Computed values

Crystal & Space group & Method & Result \\
\hline
rhombohedral CaFe₂Ti₂P₆O₂₄ & R3 & HSE & largest sphere-integrated Fe moment magnitude 4.04 Bohr magnetons \\
Li2PdGa & F-43m & r²SCAN & rms vibrational amplitude of lithium along a single axis at T = 0 K 0.088 Å; rms vibrational amplitude of palladium along a single axis at T = 0 K 0.042 Å; rms vibrational amplitude of gallium along a single axis at T = 0 K 0.046 Å \\